With r2SCAN+rVV10, we obtain for the (001) facet of P in C2/m an E_surf of 0.14 J m-2.

Calculations on Sc6GeAs2Se3 in C2/m with r2SCAN meta-GGA yield an incompressibility of 86 GPa.

Calculations on W6CrV in Pmmn (superlattice with 2/2 periodicity) with SevenNet-0 (machine-learned potential) yield an isotropic shear modulus μ (Hill approximation) of 37.54 GPa, an isotropic Young's modulus in the Voigt–Reuss–Hill (VRH) scheme of 108.0 GPa, a Poisson's ratio (Hill) of 0.438, a longitudinal wave velocity of the polycrystalline aggregate of 4.577 km s⁻¹, a S-wave velocity of the polycrystalline material of 1.520 km s⁻¹ and an elastic Debye temperature θD of 206.9 K.

With r2SCAN+rVV10, we obtain for amorphous Se-Sb (46 at.% Sb, balance Se) (remark: a learned potential made the glass) a density of 5.335 g/cm³, a modulus of elasticity in tension of 19.2 GPa, an average atomic coordination of 2.58 and a formation energy per atom of -0.153 eV atom⁻¹.

With r2SCAN meta-GGA, we obtain for SrPd2GeP in I4mm an a-axis length of 4.325 Å, a c-axis lattice parameter of 9.995 Å, a density of 7.177 g/cm³ and an average nearest-neighbor distance of 2.621 Å.

Calculations on ordered Mg1.5Zn0.5Ni in Fd-3m with r2SCAN meta-GGA yield an intraband plasma frequency of 3.88 eV, an RMS Fermi velocity of 3.65 ×10⁵ m/s and a bulk resistivity × electron mean free path of 13.1 ×10⁻¹⁶ Ω m².

With r2SCAN+U, we obtain for CrMnBO4 in Pnma a density of 4.61 g/cm³.

With r2SCAN meta-GGA, we obtain for PbCs2O3 in Cmcm a bulk modulus divided by modulus of rigidity of 3.33, a longitudinal acoustic velocity of 3.04 km s⁻¹, a transverse sound velocity of 1.41 km s⁻¹, an average sound velocity of 1.58 km s⁻¹, a ΘD of 167 K and a minimum lattice thermal conductivity of 0.41 W/mK.

With r2SCAN+rVV10, we obtain for ZrS2 in R-3m an electron mass m* in the basal (ab) plane of 0.51 m_e and a me*[001] of 1.3 m_e.

With r2SCAN meta-GGA, we obtain for Ru3Mo in P-6m2 a pressure derivative of the highest mode frequency of 1.4 cm-1/GPa, a Grüneisen constant of the highest-frequency vibration of 1.97, a smallest Gruneisen parameter of phonon modes at 50 cm-1 and above of 1.34 and a bulk modulus (K) of 314 GPa.

With MACE-MPA-0+D3(BJ) (machine-learned potential), we obtain for Sr3BaO3 in R3m a formation energy of -2.30 eV atom⁻¹.

Calculations on SrCoCmO4 in I4mm with r2SCAN+U yield a density of 8.79 g/cm³, a total magnetization of 0.00 μB per formula unit and a formation energy per atom including spin-orbit coupling of -2.627 eV atom⁻¹.